We ran DFT-r2SCAN on the Zr-Cu-Ag compound ZrCu$_{4}$Ag in F$\bar{4}$3m and found that its unit cell volume (Z = 4) is 333.4 Å³. We ran MACE-MPA-0 (machine-learned potential) on scandium calcium tin oxide (Sc$_{2}$CaSnO$_{6}$) in R3 and found that its unit cell volume (hexagonal axes) is 385.8 Å³ and its number of formula units Z is 3. We ran MACE-MPA-0 (machine-learned potential) on cadmium telluride (CdTe) in P6$_{3}$/mmc and found that its unit cell volume is 116.2 Å³ and its number of formula units Z is 2. We ran rVV10 on CdCl2-type NiO$_{2}$ and found that its unit cell volume (hexagonal axes) is 91.43 Å³, its number of formula units Z is 3 and its volume per atom is 10.16 Å³. When hafnium vanadium oxide (HfVO$_{4}$) in P2$_{1}$ is calculated with DFT (LDA) (remark: doubtful), the unit cell volume is 128.6 Å³ and the number of atoms in the cell is 12. When WGeSi in C2/m is calculated with DFT-r2SCAN, the unit cell volume (Z = 4) is 170.6 Å³. We ran DFT-PBEsol on the Nb-V-Rh-Ni compound Nb$_{5}$VRhNi in Pmm2 and found that its unit cell volume is 125.9 Å³ and its number of formula units Z is 1. We ran r2SCAN+rVV10 on bismuth indium oxide (BiInO$_{2}$) in P6$_{3}$/mmc and found that its unit cell volume is 132.7 Å³ and its number of formula units Z is 2. We ran r2SCAN+rVV10 on Th$_{2}$NAsO in P2/m and found that its unit cell volume is 197.7 Å³ and its number of formula units Z is 2. We ran PET-OMAD-S (machine-learned potential) on CsGeClI$_{2}$ in Pmmm and found that its unit cell volume is 180.1 Å³ and its number of atoms in the cell is 5. We ran PET-OMat-S+D3(BJ) (machine-learned potential) on GaBNP in P-6m2 and found that its unit cell volume is 62.88 Å³ and its number of formula units Z is 1. We ran MACE-MPA-0 (machine-learned potential) on Ti$_{3}$Si$_{3}$N$_{8}$ in P$\bar{6}$ and found that its unit cell volume is 169.4 Å³ and its number of atoms in the cell is 14. When Ba$_{2}$ClF$_{3}$ in P4/nmm is calculated with DFT-r2SCAN, the unit cell volume is 259.1 Å³ and the number of formula units Z is 2. When GePb$_{9}$ in R3m is calculated with HISS, the unit cell volume (hexagonal axes, Z = 3) is 1165 Å³ and the volume per atom is 38.82 Å³. We ran DFT (LDA) on the Nb-Cu-Co-Al compound NbCu$_{2}$CoAl$_{2}$ in Pmma and found that its unit cell volume is 150.7 Å³ and its number of formula units Z is 2. When barium magnesium antimonide (Ba$_{2}$MgSb$_{2}$) in P$\bar{3}$m1 is calculated with HSE12, the unit cell volume (Z = 1) is 194.6 Å³. We ran DFT-PBE on ZrSi$_{7}$C$_{8}$ in P3m1 and found that its unit cell volume (16 atoms) is 178.8 Å³. When GaBeSiN$_{3}$ in Cc is calculated with DFT-HSE06, the unit cell volume is 221.6 Å³, the number of formula units Z is 4 and the volume per atom is 9.234 Å³. When MoSrO$_{2}$N in Pmma is calculated with DFT-r2SCAN, the unit cell volume (Z = 2) is 125.3 Å³. When the Ta-W-Co compound Ta$_{2}$WCo$_{9}$ in R3m is calculated with MACE-MPA-0 (machine-learned potential), the unit cell volume (hexagonal axes) is 431.8 Å³, the number of atoms in the cell is 36 and the volume per atom is 11.99 Å³. When beryllium cadmium telluride (Be$_{4}$CdTe$_{5}$) in I$\bar{4}$m2 is calculated with DFT-PBEsol, the unit cell volume (Z = 2) is 483.3 Å³. When C$_{20}$H$_{13}$Br$_{2}$P in P$\bar{1}$ is calculated with r2SCAN+rVV10, the unit cell volume (Z = 2) is 822.2 Å³ and the volume per atom is 11.42 Å³. We ran DFT (LDA) on the Ag-Mg compound AgMg$_{5}$ in P$\bar{6}$2m and found that its unit cell volume (Z = 1) is 120.6 Å³. We ran DFT-r2SCAN on calcium copper nitride (Ca$_{5}$Cu$_{2}$N$_{6}$) in I4/mmm and found that its unit cell volume is 391.3 Å³ and its number of atoms in the cell is 26. We ran DFT-r2SCAN on holmium iridium oxide (Ho$_{5}$Ir$_{2}$O$_{12}$) in C2/m and found that its unit cell volume is 493.6 Å³ and its number of atoms in the cell is 38. We ran vdW-DF-cx on the Ta-Au compound Ta$_{2}$Au in Fmmm and found that its unit cell volume is 208.2 Å³, its number of formula units Z is 4 and its volume per atom is 17.35 Å³. We ran DFT-r2SCAN on samarium ruthenium germanide (SmRu$_{2}$Ge$_{2}$) in I4/mmm and found that its unit cell volume (10 atoms) is 183.8 Å³. We ran DFT-PBE on PtCoO2 in R-3m and found that its unit cell volume (hexagonal axes, Z = 3) is 127.0 Å³. We ran DFT-PBEsol on YSeS in Cm and found that its unit cell volume is 286.5 Å³ and its number of formula units Z is 4. When magnesium zinc oxide (MgZnO$_{2}$) in R$\bar{3}$m is calculated with DFT-r2SCAN, the unit cell volume (hexagonal axes) is 114.0 Å³ and the number of formula units Z is 3. When Hg2CdTe2S in Cc is calculated with r2SCAN+rVV10, the unit cell volume (24 atoms) is 749.8 Å³. We ran r2SCAN+U on iron molybdenum oxide (Fe$_{4}$Mo$_{3}$O$_{14}$) in I$\bar{4}$2m and found that its unit cell volume is 932.4 Å³ and its number of atoms in the cell is 84.